DFT results

compound  symmetry  method  result
monoclinic silver rhodium fluoride (Ag2RhF8)  C2/m, No. 12  r2SCAN shifted to the HSE06 gap  long-wavelength limit of the optical refractive index n∞ 2.44; high-frequency dielectric constant 5.97; n(589 nm) 4.18; long-wavelength Δn 0.951; birefringence at 589 nm 3.987; direct optical absorption onset E_onset at 1 μm⁻¹ 1.93 eV
trigonal strontium chromium molybdenum oxide (Sr3Cr2MoO9)  P-3m1, No. 164  r2SCAN+U shifted to the HSE06 gap  long-wavelength limit of the optical refractive index n∞ 2.40; high-frequency dielectric constant 5.75; n(589 nm) 2.66; long-wavelength Δn 0.076; birefringence at 589 nm 0.159; direct optical absorption onset E_onset at 1 μm⁻¹ 2.74 eV
monoclinic rubidium sodium silver antimonide (RbNa3Ag2Sb2)  Pm, No. 6  r2SCAN+rVV10 shifted to the HSE06 gap  long-wavelength limit of the optical refractive index n∞ 3.07; high-frequency dielectric constant 9.43; n(589 nm) 3.94; long-wavelength Δn 0.662; birefringence at 589 nm 1.684; direct optical absorption onset E_onset at 1 μm⁻¹ 1.39 eV
triclinic KYGe2Br8  P-1, No. 2  r2SCAN+rVV10 shifted to the HSE06 gap  long-wavelength limit of the optical refractive index n∞ 2.01; high-frequency dielectric constant 4.04; n(589 nm) 2.10; long-wavelength Δn 0.123; birefringence at 589 nm 0.164; Abbe's number 15
monoclinic strontium cadmium tin chloride (Sr2CdSnCl8)  P2/m, No. 10  r2SCAN+rVV10 shifted to the HSE06 gap  long-wavelength limit of the optical refractive index n∞ 1.82; high-frequency dielectric constant 3.30; n(589 nm) 1.86; long-wavelength Δn 0.069; birefringence at 589 nm 0.074; Abbe's number 25
BiAl2BO6  C2/c  r2SCAN shifted to the HSE06 gap+SOC  long-wavelength limit of the optical refractive index n∞ 1.95; high-frequency dielectric constant 3.81; n(589 nm) 2.01; long-wavelength Δn 0.094; birefringence at 589 nm 0.099; Abbe's number 24
monoclinic yttrium scandium nickel antimonide (YScNi2Sb2)  Pm, No. 6  r2SCAN shifted to the HSE06 gap  long-wavelength limit of the optical refractive index n∞ 4.12; high-frequency dielectric constant 17.0; n(589 nm) 4.35; long-wavelength Δn 0.021; birefringence at 589 nm 0.034; direct optical absorption onset E_onset at 1 μm⁻¹ 1.29 eV
orthorhombic Ba5(BO3)3(CN)  C222_1, No. 20  r2SCAN shifted to the HSE06 gap  long-wavelength limit of the optical refractive index n∞ 1.73; high-frequency dielectric constant 3.00; n(589 nm) 1.75; long-wavelength Δn 0.031; birefringence at 589 nm 0.033; Abbe's number 53
tetragonal cesium gallium chloride (Cs4GaCl5)  I4, No. 79  r2SCAN+rVV10 shifted to the HSE06 gap  long-wavelength limit of the optical refractive index n∞ 1.69; high-frequency dielectric constant 2.86; n(589 nm) 1.72; long-wavelength Δn 0.005; birefringence at 589 nm 0.006; Abbe's number 28
hexagonal Cm(OH)3  P6_3/m, No. 176  r2SCAN shifted to the HSE06 gap  long-wavelength limit of the optical refractive index n∞ 1.80; high-frequency dielectric constant 3.25; n(589 nm) 1.83; long-wavelength Δn 0.022; birefringence at 589 nm 0.026; Abbe's number 54
orthorhombic PbVO2(SeO3)F  Pbca, No. 61  r2SCAN shifted to the HSE06 gap  long-wavelength limit of the optical refractive index n∞ 2.07; high-frequency dielectric constant 4.29; n(589 nm) 2.14; long-wavelength Δn 0.155; birefringence at 589 nm 0.181; Abbe's number 21
SrTaON2  C2/m  r2SCAN shifted to the HSE06 gap  long-wavelength limit of the optical refractive index n∞ 2.37; high-frequency dielectric constant 5.60; n(589 nm) 2.54; long-wavelength Δn 0.639; birefringence at 589 nm 0.872; Abbe's number 9.3
YSi4B18C  C2/m  r2SCAN shifted to the HSE06 gap  long-wavelength limit of the optical refractive index n∞ 3.02; high-frequency dielectric constant 9.14; n(589 nm) 3.31; long-wavelength Δn 0.102; birefringence at 589 nm 0.145; direct optical absorption onset E_onset at 1 μm⁻¹ 2.51 eV
BaPuO3  Pm-3m  r2SCAN shifted to the HSE06 gap  long-wavelength limit of the optical refractive index n∞ 2.01; high-frequency dielectric constant 4.05; n(589 nm) 2.05; Abbe's number 36; direct optical absorption onset E_onset at 1 μm⁻¹ 4.10 eV; calculated absorption onset relative to the band gap 0.63 eV
CrPuO3  Pnma  r2SCAN+U shifted to the HSE06 gap  long-wavelength limit of the optical refractive index n∞ 2.27; high-frequency dielectric constant 5.17; n(589 nm) 2.37; long-wavelength Δn 0.031; birefringence at 589 nm 0.039; direct optical absorption onset E_onset at 1 μm⁻¹ 2.82 eV
tetragonal Ba2MnTe2F2  P-4m2, No. 115  r2SCAN+rVV10 shifted to the HSE06 gap  long-wavelength limit of the optical refractive index n∞ 2.25; high-frequency dielectric constant 5.05; n(589 nm) 2.40; long-wavelength Δn 0.110; birefringence at 589 nm 0.169; Abbe's number 9.3